DFT results

| formula | space group | method | remark | result |
|---|---|---|---|---|
| KTiH₃ | No. 221 | DFT (PBE) | not the ground state | unit cell volume (Z = 1) 63.41 Å³ |
| Ni₂GaSb | No. 31 | DFT (PBEsol) | - | unit cell volume 117.9 Å³; number of formula units Z 2 |
| zinc-blende AlP | - | PET-OMat-S (machine-learned potential) | - | unit cell volume 167.1 Å³; number of atoms in the cell 8 |
| AuNiSb₂ | No. 164 | vdW-DF3-opt2 | - | unit cell volume 82.07 Å³; number of formula units Z 1 |
| WIr₅Al₄ | No. 123 | r2SCAN meta-GGA | - | unit cell volume (Z = 1) 136.8 Å³ |
| CoNiB | Fmmm | MACE-MPA-0 (machine-learned potential) | - | unit cell volume (Z = 8) 208.2 Å³ |
| YZrSb | No. 139 | HSE12s | - | unit cell volume 303.2 Å³; number of formula units Z 4; volume per atom 25.26 Å³ |
| Au₅SnGe | No. 123 | r2SCAN meta-GGA | - | unit cell volume (Z = 1) 134.8 Å³; volume per atom 19.26 Å³ |
| FeCo | P4/mmm | OFR2 | - | unit cell volume 66.06 Å³; number of atoms in the cell 6 |
| BaN₂ | No. 139 | r2SCAN meta-GGA | - | unit cell volume (6 atoms) 110.4 Å³ |
| WRh | No. 51 | r2SCAN+SOC | - | unit cell volume (4 atoms) 58.50 Å³ |
| TiCrN₂ | No. 187 | SevenNet-l3i5 (machine-learned potential) | - | unit cell volume 42.66 Å³; number of formula units Z 1 |
| Li₇Co₃O₁₀ | No. 12 | r2SCAN+U | - | unit cell volume 320.8 Å³; number of atoms in the cell 40 |
| zinc-blende GaSb | No. 216 | DFT-LDA | - | unit cell volume (Z = 4) 222.1 Å³ |
| CsCl-type SiRu | - | DFT (PBE) | - | unit cell volume 25.34 Å³; number of formula units Z 1; volume per atom 12.67 Å³ |
| Ta₃Os₃Be₂Si | No. 189 | r2SCAN meta-GGA | - | unit cell volume 242.3 Å³; number of atoms in the cell 18 |
| NbPd | No. 129 | PET-MAD-S 1.6 (machine-learned potential) | - | unit cell volume (4 atoms) 66.31 Å³; volume per atom 16.58 Å³ |
| ScNiZn₄ | No. 187 | DFT-LDA | - | unit cell volume 83.67 Å³; number of formula units Z 1 |
| Sn₃Ge₂Si₃ | No. 8 | HSEsol | - | unit cell volume 406.0 Å³; number of formula units Z 2 |
| Be₃Zn₂Se₂Te₃ | No. 160 | PET-OMat-S (machine-learned potential) | - | unit cell volume (hexagonal axes, Z = 3) 695.1 Å³ |
| BaGd₇Sc₇HfO₁₆ | No. 8 | r2SCAN meta-GGA | - | unit cell volume 1144 Å³; number of formula units Z 2 |
| CoPt2NiAl4 | I4mm | DFT (PBEsol) | - | unit cell volume 208.9 Å³; number of atoms in the cell 16; volume per atom 13.06 Å³ |
| Cs₂VPbBr₆ | No. 225 | revPBE | - | unit cell volume (40 atoms) 1492 Å³; volume per atom 37.31 Å³ |
| TiCrP | No. 189 | PET-OMat-S (machine-learned potential) | - | unit cell volume (9 atoms) 114.8 Å³ |
| NaCoGeO₄ | No. 11 | r2SCAN meta-GGA | - | unit cell volume 154.7 Å³; number of atoms in the cell 14 |
| GaTaO₄ | No. 71 | HSE06 hybrid DFT | - | unit cell volume 522.5 Å³; number of atoms in the cell 48; volume per atom 10.89 Å³ |
| MgOsO4 | Cmmm | r2SCAN meta-GGA | - | unit cell volume 130.0 Å³; number of atoms in the cell 12; volume per atom 10.83 Å³ |
| ZrCu2P2 | Pnma | r2SCAN meta-GGA | - | unit cell volume 303.2 Å³; number of formula units Z 4 |
| Ni₂Fe₃AlO₈ | No. 74 | r2SCAN meta-GGA | - | unit cell volume 563.9 Å³; number of atoms in the cell 56 |
| Pt₂Ge₂TeSe | No. 4 | DFT (PBEsol) | - | unit cell volume 231.7 Å³; number of formula units Z 2 |
| Sc₁₁Os₄ | No. 225 | r2SCAN meta-GGA | - | unit cell volume 2370 Å³; number of formula units Z 8 |
| CoCuC8N12 | Cmmm | r2SCAN+rVV10 | not the ground state | unit cell volume 633.9 Å³; number of formula units Z 2; volume per atom 14.41 Å³ |